Formula & Space group & Functional & Remark & Result \\
\hline
trigonal AgCo & P$\bar{3}$m1 & HSEsol & - & density of states within about 0.4 eV of the Fermi level 0.326 states/eV per atom; spin polarisation near the Fermi level -30.68 %; largest spin moment on one atom 2.244 μB \\
hexagonal Zn$_3$Fe$_2$Ce & P6/mmm & DFT (PBEsol) & doubtful & density of states within about 0.4 eV of the Fermi level 1.549 states/eV per atom; largest spin moment on one atom 2.064 μB \\